BaCo<sub>2</sub>Ge<sub>2</sub> (No. 139) by r²SCAN → unit cell volume 195.8 Å³, number of formula units Z 2
rhombohedral perovskite LaNiO<sub>3</sub> by r²SCAN → volume of the unit cell (hexagonal axes) 333.8 Å³, number of atoms in the cell 30